Calculated properties

crystal	symmetry	case	method	result
In2Bi5O12	C2/m	-	r²SCAN+rVV10	D_calc 8.96 g/cm³; decomposition energy ΔE_d (compound minus competing phases) 77 meV per atom; cohesive energy (E_coh) 4.06 eV per atom; total density of states (TDOS) at E_F 0.32 per eV per atom
C4H3N2O3PZn	P21/c	-	r²SCAN+rVV10	Zn 3d orbital occupancy per atom 9.9; centre of gravity of the occupied Zn 3d states with respect to the top of the valence band -4.08 eV; C 2p orbital occupancy per atom 2.8; centre of gravity of the occupied C 2p states with respect to the top of the valence band -5.54 eV; P 3p orbital occupancy per atom 1.3; centre of gravity of the occupied P 3p states with respect to the top of the valence band -5.33 eV
PtIn3Ga	C2/m	-	r2SCAN	Pt 5d orbital occupancy per atom 9.0; occupied Pt 5d band center relative to the Fermi level -3.75 eV; In 5s orbital occupancy per atom 1.2; occupied In 5s band center relative to the Fermi level -5.15 eV; In 5p orbital occupancy per atom 1.8; occupied In 5p band center relative to the Fermi level -3.60 eV
Pt2PdSe4	Fd-3m	-	r2SCAN	bulk modulus 105 GPa
P63/mmc Ti2AlN(0001) on Ia-3 Gd2O3(110)	-	-	r²SCAN+rVV10	smallest cross-interface atomic separation 1.94 Å; interfacial dipole shift 3.35 eV
GaAs (gallium monoarsenide)	-	-	HSE06+D3	net spin moment 0.00 μB/atom
MoW2Nb3	Imma	-	r2SCAN	interband part of Im ε(ω) at a photon energy of 3 eV 21; interband part of Im ε(ω) at a photon energy of 5 eV 22
CdZnSn2As4	I-4	(110) surface, ending in ZnSnAs2 over As, from the bulk band edges	r²SCAN+rVV10	surface IP 5.11 eV